1. Mg$_{6}$RhIn$_{2}$ [No. 189]: r2SCAN distance to the convex hull 3 meV per atom, E$_{coh}$ per atom 2.53 eV atom⁻¹, D(E$_{F}$) 0.29 per eV per atom, band value of the electronic specific heat coefficient 6.21 mJ/(mol K²), theoretical density 4.27 g/cc
2. NbCo$_{2}$Pt [No. 123]: r2SCAN distance to the convex hull 73 meV per atom, E$_{coh}$ per atom 5.67 eV atom⁻¹, D(E$_{F}$) 0.28 per eV per atom, band value of the electronic specific heat coefficient 2.64 mJ/(mol K²), theoretical density 12.79 g/cc, E$_{form}$ (SOC) -0.282 eV atom⁻¹
3. CoNiAl$_{2}$ [No. 123]: r2SCAN distance to the convex hull 0.0 meV per atom, E$_{coh}$ per atom 4.75 eV atom⁻¹, D(E$_{F}$) 0.33 per eV per atom, band value of the electronic specific heat coefficient 3.12 mJ/(mol K²), theoretical density 6.14 g/cc
4. LaSc$_{5}$Zn$_{6}$ [No. 71]: r2SCAN distance to the convex hull 52 meV per atom, E$_{coh}$ per atom 3.08 eV atom⁻¹, D(E$_{F}$) 0.87 per eV per atom, band value of the electronic specific heat coefficient 24.7 mJ/(mol K²), theoretical density 5.29 g/cc
5. SrAg$_{3}$Se$_{3}$ [No. 148]: r²SCAN+rVV10 distance to the convex hull 100 meV per atom, E$_{coh}$ per atom 3.46 eV atom⁻¹, D(E$_{F}$) 0.65 per eV per atom, band value of the electronic specific heat coefficient 10.71 mJ/(mol K²), theoretical density 6.15 g/cc
6. Sc$_{6}$Ge$_{2}$SiSe$_{3}$ [No. 12]: r2SCAN distance to the convex hull 32 meV per atom, E$_{coh}$ per atom 5.07 eV atom⁻¹, D(E$_{F}$) 0.15 per eV per atom, band value of the electronic specific heat coefficient 4.3 mJ/(mol K²), theoretical density 4.52 g/cc
7. PaCo$_{5}$P$_{2}$ [No. 71]: r2SCAN distance to the convex hull 72 meV per atom, E$_{coh}$ per atom 5.15 eV atom⁻¹, D(E$_{F}$) 0.48 per eV per atom, band value of the electronic specific heat coefficient 8.96 mJ/(mol K²), theoretical density 9.93 g/cc, E$_{form}$ (SOC) -0.566 eV atom⁻¹
8. YMg$_{14}$Co [No. 6]: r2SCAN distance to the convex hull 79 meV per atom, E$_{coh}$ per atom 2.00 eV atom⁻¹, D(E$_{F}$) 0.41 per eV per atom, band value of the electronic specific heat coefficient 15.7 mJ/(mol K²), theoretical density 2.26 g/cc
9. LaRu$_{2}$Ga$_{2}$C [No. 123]: r2SCAN distance to the convex hull 0.0 meV per atom, E$_{coh}$ per atom 5.45 eV atom⁻¹, D(E$_{F}$) 0.63 per eV per atom, band value of the electronic specific heat coefficient 8.94 mJ/(mol K²), theoretical density 8.48 g/cc
10. Fe$_{2}$Co$_{3}$Al [No. 65]: r2SCAN distance to the convex hull 16 meV per atom, E$_{coh}$ per atom 4.84 eV atom⁻¹, D(E$_{F}$) 0.17 per eV per atom, band value of the electronic specific heat coefficient 2.46 mJ/(mol K²), theoretical density 7.64 g/cc
11. SrCa$_{10}$Ag$_{3}$ [No. 225]: r2SCAN distance to the convex hull 46 meV per atom, E$_{coh}$ per atom 2.34 eV atom⁻¹, D(E$_{F}$) 0.84 per eV per atom, band value of the electronic specific heat coefficient 27.6 mJ/(mol K²), theoretical density 2.56 g/cc
12. SrPd$_{4}$SbP$_{2}$ [No. 123]: r2SCAN distance to the convex hull 39 meV per atom, E$_{coh}$ per atom 4.15 eV atom⁻¹, D(E$_{F}$) 0.46 per eV per atom, band value of the electronic specific heat coefficient 8.56 mJ/(mol K²), theoretical density 7.87 g/cc, E$_{form}$ (SOC) -0.703 eV atom⁻¹